formula & symmetry & case & method & remark & result \\
\hline
As1 Cu3 S4 & P$\bar{4}$3m & T/K = 300 & r²SCAN & - & frequency below which heat is carried (50%) 49 cm-1; frequency below which heat is carried (90%) 105 cm-1 \\
Hf1 Mg3 N6 Ti2 & C2/m & - & GW (G₀W₀@r²SCAN) & - & quasiparticle weight at valence top 0.76; quasiparticle weight at conduction bottom 0.76 \\
magnesium chromate (MgCrO$_{4}$) & Cmcm & $\mathrm{P_{Cr}}$ center & r²SCAN with HSE06 band edges & further charges may be stable & zero phonon line (electron capture at charge 0) 1.80 eV; relaxation energy (electron capture at charge 0) 0.76 eV; mean phonon energy (electron capture at charge 0) 80 meV; lower bound on the Huang Rhys factor (electron capture at charge 0) 9.5; classical barrier to nonradiative capture (electron capture at charge 0) 0.35 eV; emission peak if radiative (electron capture at charge 0) 1.03 eV \\
In1 Mg2 N4 Ta1 & I$\bar{4}$2m & - & r²SCAN & - & strongest Raman line 563 cm-1; strongest Raman line percent of area 34; strongest Raman line efficiency 240 ×10⁻⁹ per cm per sr; total Raman efficiency 700 ×10⁻⁹ per cm per sr; mean electronic permittivity 5.28 \\
Au1 Ba2 Ga4 In3 & P$\bar{4}$m2 & - & r²SCAN & - & density 7.18 g/cm³ \\
Ge1 Sc3 & Pm$\bar{3}$m & - & HSE06 & - & formation energy -0.4 eV per atom \\
Ge1 Pt1 Sn2 Sr1 & I4mm & - & r²SCAN & metallic, and in good metals electrons carry most of the heat & bulk over shear modulus 2.33; longitudinal sound speed 3.81 km/s; transverse sound speed 1.99 km/s; mean sound speed 2.23 km/s; Debye temperature 229 K; minimum lattice thermal conductivity 0.52 W/(m K) \\
Ca3 Cu2 Ga4 & C2/m & - & r²SCAN & - & reflectance (450 nm) 58 %; reflectance (550 nm) 57 %; reflectance (633 nm) 60 %; reflectance (650 nm) 61 % \\